{"formula": "ordered Mg0.75Zn0.25Au", "sg": "P4/mmm", "xc": "r2SCAN", "mean imaginary part of the interband dielectric function from 800 to 2500 nm": 30}
{"formula": "TiFe5", "sg": "Cmmm", "xc": "r2SCAN", "mean imaginary part of the interband dielectric function from 800 to 2500 nm": 32}
{"formula": "La5SnSe4", "sg": "I4/m", "xc": "r2SCAN+rVV10", "mean imaginary part of the interband dielectric function from 800 to 2500 nm": 5.5}
{"formula": "SrIr2Ge2", "sg": "I4/mmm", "xc": "r2SCAN", "mean imaginary part of the interband dielectric function from 800 to 2500 nm": 14}
{"formula": "YScHf2As4", "sg": "P2/m", "xc": "r2SCAN", "mean imaginary part of the interband dielectric function from 800 to 2500 nm": 7.6}
{"formula": "Pd2Cu5Au5", "sg": "C2/m", "xc": "r2SCAN", "mean imaginary part of the interband dielectric function from 800 to 2500 nm": 29}
{"formula": "FeRh4Zn2Sn", "sg": "P4/mmm", "xc": "r2SCAN", "mean imaginary part of the interband dielectric function from 800 to 2500 nm": 25}
{"formula": "LiCaGa4", "sg": "P-6m2", "xc": "r2SCAN", "mean imaginary part of the interband dielectric function from 800 to 2500 nm": 15}
{"formula": "Sc6PdSi2", "sg": "P-62m", "xc": "r2SCAN", "mean imaginary part of the interband dielectric function from 800 to 2500 nm": 33}
{"formula": "Ca4In2N", "sg": "I41/amd", "xc": "r2SCAN", "mean imaginary part of the interband dielectric function from 800 to 2500 nm": 10}
{"formula": "BaCaCuGe3", "sg": "Fmmm", "xc": "r2SCAN", "mean imaginary part of the interband dielectric function from 800 to 2500 nm": 15}
{"formula": "Y2Ir9B6", "sg": "P6/mmm", "xc": "r2SCAN", "mean imaginary part of the interband dielectric function from 800 to 2500 nm": 18}
{"formula": "Cs4RbCa3Br12", "sg": "Im-3m", "xc": "r2SCAN+rVV10", "mean imaginary part of the interband dielectric function from 800 to 2500 nm": 0.12}
{"formula": "PdCu12Au3", "sg": "P4/mmm", "xc": "r2SCAN", "mean imaginary part of the interband dielectric function from 800 to 2500 nm": 47}
{"formula": "TiAu4", "sg": "Immm", "xc": "r2SCAN", "mean imaginary part of the interband dielectric function from 800 to 2500 nm": 27}
{"formula": "NiSbAs", "sg": "Pmn21", "xc": "r2SCAN", "mean imaginary part of the interband dielectric function from 800 to 2500 nm": 27}